| Formula | Space group | System | Method | Remark | Result |
|---|---|---|---|---|---|
| Ti2VO4 | Fdd2 | - | r²SCAN+U shifted to the HSE06 gap | - | computed onset above band gap 0.12 eV; onset of direct absorption at 10 per μm 2.34 eV; direct absorption at 589 nm 4.5 per μm; efficiency of an ideal solar cell 0.5 μm thick by direct absorption 27.3 % |
| K2CaCr2O8·2H2O | P-1 | - | r²SCAN shifted to the HSE06 gap | - | refractive index at long wavelengths 1.81; electronic permittivity 3.28; refractive index at 589 nm 1.86; birefringence at long wavelengths 0.047; birefringence at 589 nm 0.049; Abbe number 20 |
| LuBiO4 | C2/c | - | r²SCAN shifted to the HSE06 gap | - | refractive index at 589 nm (along b) 2.45; refractive index at 589 nm (at 17° from a) 2.56; refractive index at 589 nm (at 25° from c) 2.69 |
| trigonal Y3Cu2Ga | No. 164 | - | r2SCAN | - | mean interband ε2 from 800 to 2500 nm 29 |
| MnFe3 | I4/mmm | - | r2SCAN | - | states at the Fermi level per eV per atom of its element (Mn 3d) 0.57; states at the Fermi level per eV per atom of its element (Fe 3d) 0.53 |
| orthorhombic Sc6Ni5 | No. 71 | (001)-oriented surface, Sc2Ni termination above Ni | r2SCAN | - | work function 3.55 eV |
| cubic MgCoRuGe | No. 216 | - | r2SCAN | metallic, and in good metals electrons carry most of the heat | bulk over shear modulus 1.76; longitudinal sound speed 5.77 km/s; transverse sound speed 3.28 km/s; mean sound speed 3.65 km/s; Debye temperature 460 K; minimum lattice thermal conductivity 1.2 W/(m K) |
| triclinic Rb2VTe3 | No. 2 | - | HSE06 | - | computed least direct gap 1.56 eV; computed band gap with spin-orbit coupling 1.52 eV |
| monoclinic CsSi(P2O7)F | No. 4 | F_O, 2a position with (x, y, z) = (0.3, 0.39, 0.41) | r²SCAN with HSE06 band edges | - | transition level above valence band (+1/-1) 4.31 eV; transition level below conduction band (+1/-1) 2.96 eV |
| tetragonal Ir4Pd | No. 87 | - | HSE06 | - | volume 14.1 Å³/atom |
| MgTiRhPd | F-43m | - | r2SCAN | - | plasma frequency 4.75 eV; rms Fermi velocity 4.27 ×10⁵ m/s; resistivity times mean free path 9.63 ×10⁻¹⁶ Ω m² |
| FrCrP2S7 | C2 | - | r²SCAN+rVV10 | - | Neel temperature 8.5 K; mean field temperature 24 K; Curie Weiss temperature -31 K; magnon bandwidth 4.7 meV; fastest magnon speed 3.4 km/s |